Simulation summary

Q: What does r2SCAN+rVV10 give for amorphous Hf79La21 oxynitride with 7% N (remark: a learned potential made the glass)?
A: The vibrational entropy at 300 K is 2.62 k_B per atom and the zero-point energy is 63.7 meV/atom.